Calculated properties

DFT (r2SCAN) gives Sc<sub>4</sub>CB in P2/m a cell volume of 114.8 Å³ and a number of atoms in the cell of 6. DFT (r2SCAN) gives KPt5(CN)11 in C2 a cell volume of 1033 Å³ and a number of formula units Z of 2.